DFT results

Within DFT (r2SCAN), Mg4SiGe [P4/nmm, tetragonal] (2/2 SL) (remark: doubtful) is found to have a conduction-band effective mass of 0.25 m_0.
WSeS [P-6m2, hexagonal] (4/4 SL) was studied in PBE+D3(BJ), where its conduction-band effective mass equals 0.56 m_0.
GaAlN2 [R-3m, rhombohedral] was studied in DFT (r2SCAN), where its conduction-band effective mass equals 0.33 m_0.
beta-NaN3 was studied in DFT (r2SCAN), where its conduction-band effective mass equals 1.49 m_0.
Within DFT (r2SCAN), Be3HgO4 [I-42m] is found to have a conduction-band effective mass of 0.33 m_0.
AlN (under biaxial strain of +2% in the (0001) plane, other dimensions fixed) was studied in DFT (LDA), where its conduction-band effective mass equals 0.29 m_0.
SrAlGeH [P3m1, trigonal] was studied in DFT (PBE), where its conduction-band effective mass equals 0.22 m_0.
cubic BaSnO3 [Pm-3m, cubic] (pressurized to 10 GPa) was studied in DFT (PBEsol), where its conduction-band effective mass equals 0.20 m_0. Measurements on BaSnO3 (Pm-3m) find an electron mass of 0.4 m_e (film, 298 K, from thermopower versus carrier density, La-doped, thermopower modulation).
Within PBE+D3, CdS [Cmc21, orthorhombic] is found to have a conduction-band effective mass of 0.13 m_0. In experiments on CdS (P63mc), the electron mass is 0.2 m_e (at Γ).
Al2AsSb [P-4m2, tetragonal] ((001) in-plane biaxial strain of -0.75%) was studied in DFT (PBEsol), where its conduction-band effective mass equals 0.13 m_0.
Na2O [Fm-3m, cubic] (uniaxial strain ε = -3% along [001]) was studied in LAK, where its conduction-band effective mass equals 0.37 m_0.
half-Heusler HfPtGe [F-43m] (+1.6% uniaxial strain along [001]) was studied in DFT (r2SCAN) (remark: doubtful), where its conduction-band effective mass equals 1.02 m_0.
Ta2Nb4O15 [Cm, monoclinic] was studied in DFT (PBEsol) (remark: doubtful), where its conduction-band effective mass equals 1.46 m_0.
BAlP2 [P3m1, trigonal] was studied in DFT (PBE), where its conduction-band effective mass equals 0.28 m_0.
Within DFT (PBE), Y2InN3 [P-3m1, trigonal] is found to have a conduction-band effective mass of 0.43 m_0.
MgGa2SiN4 [I-42m, tetragonal] was studied in DFT (r2SCAN), where its conduction-band effective mass equals 0.28 m_0.